Computed values

We ran r2SCAN on the (100) surface of ThNi4Al (Cmmm) (no spin) and found that its work function is 3.87 eV.

We ran r2SCAN on monoclinic ZnAl (Cm) and found that its unscreened plasma energy of free electrons is 10.93 eV, its least unscreened plasma energy over polarisations is 10.68 eV, its lowest plasmon is 14.50 eV, its plasmonic quality −ε1/ε2 at 633 nm is 0.67, its sunlight absorbed by an opaque piece is 13 % and its daylight through a 10 nm film is 9 %.

When triclinic C₆H₅BrN₂ (P-1) (under 4 GPa) is calculated with HSE06+D3, the computed band gap is 2.81 eV.

When rhombohedral BaSrSbI (R3m) is calculated with r2SCAN+rVV10, the nearest neighbours (Sr–Sb) is 3.25 Å, the nearest neighbours (Ba–Sb) is 3.37 Å and the nearest neighbours (Sr–I) is 3.59 Å.

When tetragonal Au₂PdCu₃ (P4/mmm) is calculated with EAM (force field) (remark: doubtful: it relaxed to a cell whose proportions differ from the given one's by over 8%), the volume is 14.1 Å³ per atom.

We ran DD-RSH-CAM+SOC on monoclinic KRbLi₂Cd₂O₄ (Cm) and found that its computed band gap is 4.14 eV.

We ran r2SCAN on monoclinic Cs₂Zn₂O₃ (C2/m) and found that its nearest neighbours (Zn–O) is 1.92 Å and its nearest neighbours (Cs–O) is 2.87 Å.

We ran r2SCAN on cubic Bi₃Ga₅O₁₂ (Ia-3d) (temperature: 300 K) and found that its median free path (heat carriers) is 18 nm, its median speed (heat carriers) is 2.7 km/s and its median lifetime (heat carriers) is 6.9 ps.